First-principles data

Within HSE06+D3, RbCu2VS4 (Ama2) is found to have a volume of the conventional unit cell (32 atoms) of 683.5 Å³.

Within r²SCAN, silver thioarsenate (Pmn21) is found to have a volume of the conventional unit cell (Z = 2) of 360.2 Å³.

ordered In0.5Ga0.5N (P3m1) was studied in r²SCAN, where its volume of the conventional unit cell (4 atoms) equals 54.00 Å³.

Within PBEsol, GaBP2 (P-4m2) is found to have a volume of the conventional unit cell of 61.91 Å³ and a number of formula units Z of 1.

Within r²SCAN, W3SiN5 (P-3) is found to have a volume of the conventional unit cell of 567.0 Å³, a number of formula units Z of 6 and a volume per atom of 10.50 Å³.

Within MACE-MPA-0 (machine-learned potential), base-centered orthorhombic (BCO) NiTi is found to have a volume of the conventional unit cell of 110.5 Å³ and a number of atoms in the cell of 8.

Within PBEsol, YGe (Pnma) is found to have a volume of the conventional unit cell of 176.0 Å³ and a number of formula units Z of 4.

Within r²SCAN+rVV10, Cs2Cu3O2Br (P-3m1) is found to have a volume of the conventional unit cell of 434.4 Å³ and a number of formula units Z of 2.

bismuth (Pmma) was studied in LDA (remark: doubtful), where its volume of the conventional unit cell (2 atoms) equals 66.13 Å³ and its volume per atom equals 33.06 Å³.

Within r²SCAN, Sc3NiGa3Ge2 (P-62m) is found to have a volume of the conventional unit cell of 151.0 Å³, a number of formula units Z of 1 and a volume per atom of 16.77 Å³.

Within r²SCAN, Cs2Cd2PBi (P4mm) is found to have a volume of the conventional unit cell (Z = 1) of 206.1 Å³.

K3NaNp2Te6 (C2/m) was studied in r²SCAN+rVV10, where its volume of the conventional unit cell (24 atoms) equals 861.8 Å³.